Simulation summary

[r²SCAN] Yb2IrGe2 [C2/m]: energy above the convex hull = 0.0 meV atom⁻¹, cohesive energy (E_coh) = 4.66 eV atom⁻¹, Fermi-level density of states = 1.63 per eV per atom, γ_band = 19.20 mJ/(mol K²), ρ = 11.03 g/cm3, formation enthalpy with spin-orbit coupling = -0.895 eV atom⁻¹
[r²SCAN] CaCo2Ga [P63/mmc]: energy above the convex hull = 105 meV atom⁻¹, cohesive energy (E_coh) = 3.76 eV atom⁻¹, Fermi-level density of states = 0.36 per eV per atom, γ_band = 3.40 mJ/(mol K²), ρ = 5.02 g/cm3
[r²SCAN] Zr3Cu2Zn4 [Cccm]: energy above the convex hull = 65 meV atom⁻¹, cohesive energy (E_coh) = 3.67 eV atom⁻¹, Fermi-level density of states = 0.73 per eV per atom, γ_band = 15.57 mJ/(mol K²), ρ = 7.42 g/cm3
[r²SCAN] Ti4VSiSb2 [I4/mcm]: energy above the convex hull = 0.0 meV atom⁻¹, cohesive energy (E_coh) = 4.80 eV atom⁻¹, Fermi-level density of states = 0.80 per eV per atom, γ_band = 15.12 mJ/(mol K²), ρ = 6.31 g/cm3, formation enthalpy with spin-orbit coupling = -0.652 eV atom⁻¹
[r²SCAN] Pb4ZrSb3O13 [R3m]: energy above the convex hull = 17 meV atom⁻¹, cohesive energy (E_coh) = 4.72 eV atom⁻¹, Fermi-level density of states = 0.13 per eV per atom, γ_band = 6.7 mJ/(mol K²), ρ = 8.16 g/cm3, formation enthalpy with spin-orbit coupling = -1.726 eV atom⁻¹
[r²SCAN] TiNi2Cu2 [Immm]: energy above the convex hull = 82 meV atom⁻¹, cohesive energy (E_coh) = 4.55 eV atom⁻¹, Fermi-level density of states = 0.58 per eV per atom, γ_band = 6.80 mJ/(mol K²), ρ = 8.14 g/cm3
[r²SCAN] LaPt [Pnma]: energy above the convex hull = 0.0 meV atom⁻¹, cohesive energy (E_coh) = 6.08 eV atom⁻¹, Fermi-level density of states = 0.55 per eV per atom, γ_band = 2.60 mJ/(mol K²), ρ = 10.98 g/cm3, formation enthalpy with spin-orbit coupling = -1.233 eV atom⁻¹; vs expt.: LaPt (Cmcm): Sommerfeld coefficient = 6 mJ/(mol K²), formation enthalpy = -1.03 eV/atom (298 K, high temperature calorimetry)
[r²SCAN] Sr2CuAu [P21/m]: energy above the convex hull = 20 meV atom⁻¹, cohesive energy (E_coh) = 3.16 eV atom⁻¹, Fermi-level density of states = 0.57 per eV per atom, γ_band = 5.40 mJ/(mol K²), ρ = 6.27 g/cm3, formation enthalpy with spin-orbit coupling = -0.444 eV atom⁻¹
[r²SCAN] TaPt5Cu2 [I4/mmm]: energy above the convex hull = 7 meV atom⁻¹, cohesive energy (E_coh) = 6.00 eV atom⁻¹, Fermi-level density of states = 0.35 per eV per atom, γ_band = 6.64 mJ/(mol K²), ρ = 18.33 g/cm3, formation enthalpy with spin-orbit coupling = -0.466 eV atom⁻¹
[r²SCAN] YTaSi [P4/nmm]: energy above the convex hull = 0.0 meV atom⁻¹, cohesive energy (E_coh) = 6.26 eV atom⁻¹, Fermi-level density of states = 0.33 per eV per atom, γ_band = 2.31 mJ/(mol K²), ρ = 7.96 g/cm3, formation enthalpy with spin-orbit coupling = -0.680 eV atom⁻¹
[r²SCAN] TiFeB3 [Cmcm]: energy above the convex hull = 44 meV atom⁻¹, cohesive energy (E_coh) = 6.32 eV atom⁻¹, Fermi-level density of states = 0.27 per eV per atom, γ_band = 3.10 mJ/(mol K²), ρ = 5.40 g/cm3
[r²SCAN] Ba2AuZnSn2 [P-6m2]: energy above the convex hull = 11 meV atom⁻¹, cohesive energy (E_coh) = 3.29 eV atom⁻¹, Fermi-level density of states = 0.53 per eV per atom, γ_band = 7.56 mJ/(mol K²), ρ = 6.68 g/cm3, formation enthalpy with spin-orbit coupling = -0.717 eV atom⁻¹
[r²SCAN] Ni3Cu2Ge [Cmmm]: energy above the convex hull = 58 meV atom⁻¹, cohesive energy (E_coh) = 4.38 eV atom⁻¹, Fermi-level density of states = 0.36 per eV per atom, γ_band = 5.16 mJ/(mol K²), ρ = 9.28 g/cm3
[r2SCAN+rVV10] Ba2CuAg3Sb4 [P-4m2]: energy above the convex hull = 40 meV atom⁻¹, cohesive energy (E_coh) = 3.47 eV atom⁻¹, Fermi-level density of states = 0.32 per eV per atom, γ_band = 7.6 mJ/(mol K²), ρ = 7.33 g/cm3, formation enthalpy with spin-orbit coupling = -0.547 eV atom⁻¹
[r²SCAN] Hf2FeRu [P4/mmm]: energy above the convex hull = 34 meV atom⁻¹, cohesive energy (E_coh) = 6.42 eV atom⁻¹, Fermi-level density of states = 0.26 per eV per atom, γ_band = 2.48 mJ/(mol K²), ρ = 13.18 g/cm3, formation enthalpy with spin-orbit coupling = -0.505 eV atom⁻¹
[r²SCAN] Mg4Ir2InSn [P-6m2]: energy above the convex hull = 12 meV atom⁻¹, cohesive energy (E_coh) = 3.75 eV atom⁻¹, Fermi-level density of states = 0.58 per eV per atom, γ_band = 11.04 mJ/(mol K²), ρ = 7.74 g/cm3, formation enthalpy with spin-orbit coupling = -0.396 eV atom⁻¹